| Formula | Space group | Case | Functional | Remark | Surface formation energy [J/m2] |
|---|---|---|---|---|---|
| SrMnNiAs2 | I-4m2 | (100) surface, 8.0 Å film | LDA | doubtful: it includes the strain energy of another functional's geometry | 1.09 |
| Ta$_{5}$AlSb$_{2}$ | I4/mcm | (110) surface plane | r2SCAN+rVV10 | - | 1.92 |